Simulation summary

LiHoMgWN4 [I-4] by r2SCAN, of the electrons alone, at long wavelengths => optical birefringence 0.190, index of refraction (n) 2.312
monoclinic cadmium orthotellurate by HSE06, of the electrons alone, at long wavelengths => optical birefringence 0.027, index of refraction (n) 2.031